First-principles data

SnAs2Se4 in R-3m, rhombohedral by r2SCAN → non-SOC r2SCAN band gap 0.41 eV
MnPd4PtAs in P4/mmm, tetragonal by r2SCAN → first-neighbor distance r(Pd–As) 2.49 Å, first-neighbor distance r(Mn–Pd) 2.79 Å, first-neighbor distance r(Pd–Pt) 2.79 Å
CaAu2Ge2 in I4/mmm, tetragonal by r2SCAN → ħω_p (intraband, unscreened) 6.38 eV, smallest principal Drude plasma energy ħω_p 4.81 eV, lowest bulk plasmon energy 13.34 eV, plasmonic figure of merit −ε′/ε″ at 633 nm 0.84, solar absorptance αs (opaque) 34 %
wurtzite-kesterite Ag2ZnSiS4 by r2SCAN → max. EO coefficient rij 2.83 pm/V, largest EO figure of merit n³r 41.3 pm/V, largest electro-optic n³r normalised to the permittivity along the field 4.79 pm/V
Ca3GaAlSi2 in Imm2, orthorhombic by r2SCAN → interband ε2 at 0.5 eV 4.7, interband ε2 at 0.75 eV 6.3, interband ε2 at 1 eV 12, interband ε2 at 1.25 eV 11, interband ε2 at 1.5 eV 8.1, interband ε2 at 2 eV 15
InGaO3 in R-3 by r2SCAN → slope of Eg(T) at T = 300 K -0.73 meV/K, energy gap shift due to zero-point motion -442 meV, total bandgap shift (zero-point + thermal) at 300 K -556 meV, ΔEg (0 K → 300 K) -114 meV, mean ε∞ 4.30
MgSe in I4/m, tetragonal by r²SCAN+rVV10 → calculated smallest direct band-gap energy Eg,dir 3.33 eV; vs measured: MgSe (zinc blende, F-43m): band gap = 4.05 eV (300 K)
calciotantite (CaTa4O11) by r2SCAN → heat capacity per unit mass at 300 K 0.321 J g⁻¹ K⁻¹
BaPbTeO6 in P312, trigonal by r2SCAN → r2SCAN phonon thermal conductivity in the a direction at 300 K from Boltzmann transport theory 4.42 W/m·K, lattice thermal cond. κ_latt ∥ b (T = 300 K, r2SCAN, Boltzmann eq.) 4.42 W/m·K, lattice thermal conductivity κL in the c direction at 300 K from the phonon BTE with the r2SCAN functional 2.74 W/m·K, κ-weighted median phonon MFP (r2SCAN, BTE, 300 K) 28.2 nm, directionally averaged lattice thermal conductivity κl at 300 K for a monoisotopic composition (Peierls–Boltzmann equation, r2SCAN) 3.88 W/m·K, fractional four-phonon contribution to the inverse lifetime of heat-carrying phonons at 300 K from Boltzmann transport theory at the r2SCAN level 6.5 %
NiCr2S4 in C2/m, (100) surface, ending in half a plane of Ni over S, from the bulk band edges by HSE06 → VBM depth below vacuum 6.33 eV
Ca3NbO4 in P2/c, monoclinic, in the unit cell of Ca3VO4 by PBEsol → lowest optical phonon frequency at Γ (imaginary shown as negative) -107.0 cm-1
BaSr2S3 in Immm by HLE16 → hole effective mass mh* harmonically averaged over directions 1.235 m_0
C20H18FeO in P2_1, monoclinic by r²SCAN+rVV10 → number of electrons in occupied 3d states per Fe atom 6.7, Fe 3d-band center vs. VBM (occupied states) -0.59 eV, number of electrons in occupied 1s states per H atom 0.7, H 1s-band center vs. VBM (occupied states) -6.95 eV, number of electrons in occupied 2p states per C atom 2.8, C 2p-band center vs. VBM (occupied states) -5.46 eV
C2H14Mn2N2O10P2 in P1 by r²SCAN+U+rVV10 → intralayer electron effective mass 0.67 m_0, conduction-band density-of-states effective mass 0.74 m_0, effective density of states at the conduction band edge at 300 K 1.6e+19 cm^-3, separation between the lowest conduction band and the next one of the same spin 0.96 eV, energy distance to the bottom of the conduction band of opposite spin 0.00 eV, hole effective mass 39 m_0
Mg3Se2Te in Imm2 by r2SCAN → lowest optical phonon frequency at Γ (imaginary shown as negative) 62.96 cm-1
Ti2IrPt in P4/mmm by r2SCAN → magnitude of the Ti spin magnetic moment with spin-orbit coupling 0.42 Bohr magnetons
Cs2TlInCl6 in Fm-3m, cubic by r²SCAN+rVV10 shifted to the HSE06 gap → direct absorption edge (α = 10 μm⁻¹) 3.96 eV, direct absorption coefficient at 589 nm 0.00 per μm, ideal solar cell efficiency η (thickness L = 0.5 μm, direct absorption) 0.0 %
Sr3FeTiO7 in I4mm, tetragonal by r²SCAN+U → volume per atom 12.7 Å3/atom
Ra4SiI4 in C2/m, monoclinic by r²SCAN+rVV10 → first-neighbor distance r(Ra–Si) 3.27 Å, first-neighbor distance r(Ra–I) 3.57 Å
Ba(N3)2 in P2_1/m, monoclinic by r2SCAN → B0 39 GPa; vs measured: bulk modulus = 42 GPa
Ca2PdPt3 in R-3m by r2SCAN → calculated band gap 0.00 eV
Ba2Cu2Cd2Te5 in C2/m, monoclinic by PBEsol+D3(BJ) (remark: doubtful: it relaxed to a cell whose proportions differ from the given one's by over 8%) → volume per atom 27.8 Å3/atom
BaIn2Se4 in I422, tetragonal, at 300 kelvin by r²SCAN+rVV10 → phonon thermal conductivity in the a direction inside one 100 nm grain 0.88 W/m·K, phonon thermal conductivity in the b direction inside one 100 nm grain 0.88 W/m·K, κL along c in a single 100 nm grain 2.6 W/m·K
zircon-type ZrSiO4, P incorporated on the Si sublattice adjacent to N incorporated on the O sublattice by r2SCAN (remark: N_O–P_Si(+5) may not be converged; the host may rearrange around N_O–P_Si(+3); the host may rearrange around N_O–P_Si(+5)) → (5+/3+) defect level above the top of the valence band -0.32 eV